RbLaPuCl6 (P-31c) / r²SCAN+rVV10 / distance to the next valence band of its spin 0.00 eV
CaY2ZrO6 (R3), vacant calcium site (Va(Ca)) / r²SCAN with HSE06 band edges (remark: further charges may be stable) / emission width at 300 K (electron capture at charge -1) 0.72 eV
MnCr2SbO8 (Cmmm) / r²SCAN+U / colour CIELAB (L*) 52 / colour CIELAB (a*) -2 / colour CIELAB (b*) -6 / colour CIELAB (C*) 7
SrO (P6222) / r2SCAN / density 4.57 g/cm³ / energy above competing phases 213 meV/atom / cohesive energy 5.08 eV/atom; vs lab value: SrO (Fm-3m): cohesive energy = 240 kcal/mol; SrO (rock salt, Fm-3m): density = 5.009 g/cm³ (298 K, X-ray density)
Si7Ge9 (P3m1) / GW (G0W0@r²SCAN) / calculated band gap 0.7 eV
CuMoO4-III (P-1) / r2SCAN / elastic constant (C11) 178 GPa / elastic constant (C12) 99.3 GPa / elastic constant (C13) 101 GPa / elastic constant (C22) 249 GPa / elastic constant (C23) 103 GPa / elastic constant (C33) 190 GPa
CsTcH2F8 (P-1) / HSE06 / calculated band gap 2.3 eV
Ti4Ir3 (P-1) / r2SCAN / volume 15 Å³/atom
Sc4RhPt2 (R-3m) / r2SCAN / mean Bader basin volume (Sc) 11.2 Å³ / mean Bader basin volume (Rh) 22.5 Å³ / mean Bader basin volume (Pt) 33.4 Å³
beta-cristobalite SiO2 (I-42d), +4.5% shear strain between [100] and [001] / HSE06+BSE / binding energy of the lowest direct exciton 1.322 eV / refractive index at 589 nm with excitons 1.522; vs lab value: unstrained SiO2 (cristobalite): refractive index = 1.487 (at 589 nm); unstrained SiO2 (α-quartz, P3121): exciton binding energy = 0.6 eV (single crystal, approximate, absorption edge minus first exciton peak)
Os (0001) deposited on β-gallia-structured Ga2O3 (100) / r²SCAN+rVV10 with HSE06 band edges / electron barrier 0.33 eV
Bi (0001) deposited on CaMoO4 (001) / r²SCAN+rVV10 / spacing 2.79 Å
TaV2Ru (F-43m) / PBEsol / elastic Debye temperature 396.6 K
Ba2Mn2TiSi2O9(PO4) (P-1) / r²SCAN+U / mean Bader charge (Ba) 1.67 e / mean Bader charge (Mn) 1.70 e / mean Bader charge (Ti) 2.40 e / mean Bader charge (Si) 3.32 e / mean Bader charge (P) 3.86 e / mean Bader charge (O) -1.51 e
amorphous Si79B12Ba9 oxynitride with 19% N / r²SCAN+rVV10 (remark: a learned potential made the glass) / density 2.740 g/cm³ / Young's modulus 78.129 GPa / mean coordination of the cations 4.178 / mean bond length 1.828 Å / formation energy -2.546 eV/atom
Cr3B7O13F (F-43c) / r²SCAN+U / electrons per atom (filled shells, Cr 3d) 4.4 / band centre from the valence band top (filled shells, Cr 3d) -1.21 eV / electrons per atom (filled shells, B 2p) 1.1 / band centre from the valence band top (filled shells, B 2p) -8.02 eV / electrons per atom (filled shells, O 2p) 4.9 / band centre from the valence band top (filled shells, O 2p) -5.88 eV